DFT-r2SCAN run on CaAl2O(BO3)2 (space group R-3c), at T = 300 K finished: a-axis lattice thermal conductivity of a single 100 nm grain = 3.9 W/(m K), b-axis κph within one 100 nm crystallite = 3.9 W/(m K), c-axis lattice thermal conductivity of a single 100 nm grain = 3.1 W/(m K)
r2SCAN with HSE06 band edges run on LaY7O12 (space group C2/c), oxygen-site vacancy, 8f site at (0.13, 0.36, 0.03), most favorable growth conditions for the defect finished: formation energy for EF in the middle of the band gap = -0.83 eV
r2SCAN+U run on CuFe2(PO4)3 (space group R-3c) finished: bulk/shear modulus ratio = 2.97, speed of sound (longitudinal) = 7.39 km s⁻¹, vt = 3.56 km s⁻¹, average acoustic velocity = 4.00 km s⁻¹, Debye temperature TD = 523 K, amorphous limit of the lattice thermal conductivity = 1.6 W/(m K)
DFT-r2SCAN run on LaCo2Al (space group P63/mmc) finished: electronic DOS at the Fermi energy = 0.59 per eV per atom
HSE06+SOC run on ZnO/MgZnO (37.5% Mg) interface, pseudomorphic on ZnO(0001) (remark: this method failed a lab check: barrier for holes) finished: VBM of the first layer relative to the second layer = 0.360 eV
HSE06+SOC run on Ga2S3 (gallium(III) sulfide) (space group I4_1md), mobile electrons finished: peak relaxation-time-normalized power factor at 300 K = 13 ×10¹⁰ W/(m K² s), peak relaxation-time-normalized power factor at 600 K = 34 ×10¹⁰ W/(m K² s), peak relaxation-time-normalized power factor at 900 K = 52 ×10¹⁰ W/(m K² s)
LAK run on Mg2HgZnS4 (space group R3m) (remark: doubtful: it includes the strain energy of another functional's geometry) finished: E_form = -1.1 eV per atom
DFT-r2SCAN run on ordered Cs0.5Na0.5ScIr5Ge2 (space group P4/mmm) finished: rigidity modulus = 59 GPa, modulus of elasticity = 145 GPa
DFT-r2SCAN run on Mn3Fe4Pd(0 1 0) surface (space group Fmmm) finished: surface energy γ = 1.8 J/m²
r2SCAN+rVV10 run on Cu2MoO4(SeO3) (space group P2_1/c) finished: conduction-band effective mass = 10.00 m0
DFT-r2SCAN run on Y2Ga2Al (space group P4/mbm) finished: interband contribution to ε2 at 0.5 eV = 33, interband contribution to ε2 at 0.75 eV = 34, interband contribution to ε2 at 1 eV = 36, interband contribution to ε2 at 1.25 eV = 26, interband contribution to ε2 at 1.5 eV = 21, interband contribution to ε2 at 2 eV = 17
DFT-r2SCAN run on ordered Ga0.5Al0.5BN2 (space group R3m) finished: average volume per atom = 8 Å³ per atom